With r²SCAN with HSE06 band edges, we obtain for cobalt on the zinc site (Co_Zn) in Zn2GeSiN4 (space group P2_1) (site 2a at 0.08 0 0.37) a trap level E_t − E_v (+/0) of 1.17 eV, a donor ionization energy (+/0) of 2.99 eV, an acceptor ionization energy (0/-) of 4.03 eV and a trap depth E_c − E_t (0/-) of 0.13 eV.
With DFT-r2SCAN, we obtain for Hf3Zn3O (space group Fd-3m) a density ρ of 11.63 g/cc, an E_compound − E_competing phases of 68 meV atom⁻¹, an E_coh of 4.73 eV/atom and a total DOS at the Fermi energy of 0.61 per eV per atom.
Calculations on MnFe(BO3)2 (space group P-1) with r²SCAN+U yield a Curie point T_c of 148 K, a molecular-field ordering temperature of 223 K, a Θ_CW of -246 K, a total magnon bandwidth W_mag of 30 meV, a spin-wave stiffness of 410 meV Å² and an exchange stiffness of 1.8 pJ/m.
In the lab, SiO2 (P3221) shows an exciton binding energy of 0.6 eV (α-quartz, single crystal, approximate, absorption edge minus first exciton peak) and a refractive index of 1.5418 (quartz, at 656.3 nm, 293 K). Calculations on alpha-quartz SiO2 with HSE06+BSE yield a binding energy of the lowest zero-momentum exciton of 1.240 eV and a refractive index at λ = 589 nm from the Bethe–Salpeter equation of 1.596.
With r²SCAN+U+rVV10, we obtain for K3NiCl6 (space group P4/mnc) a nickel electric field gradient (V_zz) of -1.76 ×10²¹ V/m², a Ni quadrupolar asymmetry parameter η_Q of 0.00, a modulus of the nickel nuclear quadrupole coupling e²Qq/h of 6.88 MHz and a highest ν_NQR(Ni) of 3.44 MHz.
Calculations on NiMoF6 (space group R-3) with r²SCAN+U yield an E_above_hull of 0.0 meV atom⁻¹ and a density ρ of 4.33 g/cc.
With r²SCAN+U, we obtain for the (001) surface of La2NiO4 (space group Cmce) (ending in half a plane of O over O) a surface relaxation Δz of the outer O atoms (relative to the slab center, outward positive) of -0.33 Å.
Calculations on HPbSeCl (space group C2/m) (-1.5% biaxial strain in the (001) plane) with rVV10 yield a computed minimum vertical band gap of 1.801 eV.
Calculations on MgNi2O3 (space group Immm) with r²SCAN+U yield a specific heat at constant volume at 298 K of 0.616 kJ/(kg K).
Calculations on CaIrO4 (space group P21) with DFT-r2SCAN yield an elastic stiffness constant C44 of 44.9 GPa, an elastic stiffness constant C55 of 58.4 GPa, an elastic stiffness constant C66 of 132 GPa, an elastic stiffness constant C15 of 33.2 GPa, an elastic stiffness constant C25 of -9.0 GPa and an elastic stiffness constant C35 of 24.5 GPa.
With r²SCAN with HSE06 band edges, we obtain for Ni on Zn's site in Zn3TeS2 (space group Cc) (site 4a at 0.04 0.4 0.03, in the growth that favours it most) a defect formation energy at mid-gap of 0.47 eV.
With DFT-HSE06, we obtain for Pb4SnSeTe4 (space group I4/mmm) a computed minimum vertical band gap of 0.757 eV and a median photon energy of the optical transitions of 2.387 eV.
With WC, we obtain for SrNiPdSi (space group P6_3mc) a mean atomic volume of 19 Å3/atom.
With DFT-r2SCAN, we obtain for NbAu2 (space group P6/mmm) (at 600 K) (remark: These force constants put the top of the spectrum at 198 cm⁻¹, where frozen waves give 189, so the fit is doubtful) a third- to second-order force ratio F_3/F_2 in percent at classical thermal displacements of 24, a percentage contribution of four-phonon processes to the scattering of heat-carrying phonons of 20 and a 100 × κ_C/(κ_P + κ_C) of 2.
Calculations on ZnInSbTe (space group R3m) with r²SCAN+rVV10 yield a total magnetic moment per atom of 0.0 Bohr magnetons per atom.
Calculations on the (110) face of Ta2SnO6 (space group C2/m) (7.1 Å film) with DFT-HSE06 yield a surface electron affinity (EA) of 2.5 eV.
Calculations on Ta4MoIr5 (space group P4/mmm) with DFT-r2SCAN yield an ε_2 at 0.5 eV excluding the intraband (Drude) term of 34, an ε_2 at 0.75 eV excluding the intraband (Drude) term of 23, an ε_2 at 1 eV excluding the intraband (Drude) term of 14, an ε_2 at 1.25 eV excluding the intraband (Drude) term of 9.7, an ε_2 at 1.5 eV excluding the intraband (Drude) term of 10 and an ε_2 at 2 eV excluding the intraband (Drude) term of 19.
With DFT-r2SCAN, we obtain for Ta6WMo (space group I4/mmm) (remark: metallic, and in good metals electrons carry most of the heat) a ratio of bulk modulus to shear modulus of 3.99, a longitudinal speed of sound of 4.25 km s⁻¹, a v_t of 1.84 km s⁻¹, an average sound speed v_avg of 2.08 km s⁻¹, a Debye temperature T_D of 239 K and a minimum lattice thermal conductivity of 0.66 W m-1 K-1.
Calculations on BaMn2V2O8 (space group I4_1/acd) with r²SCAN+U yield an in-plane electron effective mass m*_ab of 26 mₑ and an electron m* (∥ c) of 15 mₑ.
With r²SCAN with HSE06 band edges, we obtain for a vacant silver site (Va_Ag) in AgCuGa2Se4 (space group I-4) (in the growth that favours it most) a formation energy at the VBM for charge state 0 of 0.50 eV and a formation energy at the VBM for charge state -1 of 0.55 eV.
Calculations on the (101) face of Ba2PtO3 (space group Immm) (terminated by Ba over O, from the bulk band edges) with DFT-HSE06 (remark: The ionisation energy lies outside the usual range, so it may be wrong) yield a surface ionisation energy of 2.4 eV.
With r²SCAN+rVV10, we obtain for the (010) face of Ag2HgBr4 (space group Cmmm) a specific surface energy of 0.2 J m-2.
With dielectric-dependent PBE0, we obtain for Al0.6Mg0.4O1.3/Si (remark: a learned potential made the glass; this method failed its lab check) a computed E_g,ins of 6.853 eV.
With r²SCAN+SOC, we obtain for a neutral C interstitial in TaTi2C2Si (space group P-3m1) (48-atom cell, from the pure elements) (remark: doubtful: it includes the strain energy of another functional's geometry) an energy of formation of 0.5 eV.
Calculations on Sr2P2TeO9 (space group P-1) (at 300 K) with DFT-r2SCAN yield a frequency at 50% cumulative lattice thermal conductivity of 44 cm⁻¹ and a frequency at 90% cumulative lattice thermal conductivity of 170 cm⁻¹.
With r²SCAN+rVV10, we obtain for C6H15BrN2O4 (space group P2_1) a m_h* along b of 3.6 mₑ.
With r²SCAN+rVV10, we obtain for AgTa4Te8 (space group R-3m) an average interband ε₂ between 800 and 2500 nm of 16.
Calculations on Ag4Au8Si (space group Pmm2) with DFT-r2SCAN yield a bare conduction-electron plasma energy E_p of 5.52 eV, a lowest bare plasma energy over all polarisations of 4.46 eV, a plasmonic quality factor −ε_1/ε_2 at 633 nm of 2.4, a solar absorptance α_s (opaque) of 21 %, a visible light transmittance of a 10 nm film of 45 % and a width of the hyperbolic region of 0.00 eV.
With HSE06 + SOC, we obtain for electrons in Ba2ZnSi2O7 (space group C2/c) a thermopower at 300 K for a doping level of 1e+18 cm⁻³ of -383 μV K⁻¹, a thermopower at 300 K for a doping level of 1e+19 cm⁻³ of -194 μV K⁻¹ and a thermopower at 300 K for a doping level of 1e+20 cm⁻³ of -59 μV K⁻¹.
Calculations on NbFeIrZn (space group F-43m) with DFT-r2SCAN yield a cohesive energy with SOC of 4.98 eV/atom.
Calculations on Ge3Si7 (space group Imm2) with DFT-r2SCAN yield a frequency of the lowest Γ-point optical mode (negative values denote imaginary frequencies) of 84.88 cm⁻¹.
Calculations on cubic Laves phase ScIr2 with DFT-r2SCAN yield a mean Bader basin volume V_Bader of Sc of 10.7 Å^3 and a mean Bader basin volume V_Bader of Ir of 19.6 Å^3.